Calculated properties

At the r2SCAN, harmonic, at constant volume level, FeBe3 [Pm-3m] shows a harmonic vibrational heat capacity at 298 K calculated with r2SCAN of 68.8 J/(mol K).

At the r2SCAN, quasi-harmonic to first order, at constant pressure level, Na2AuP [Cmcm] shows a constant-pressure heat capacity Cp at 300 K computed with the r2SCAN functional of 98.8 J/(mol K).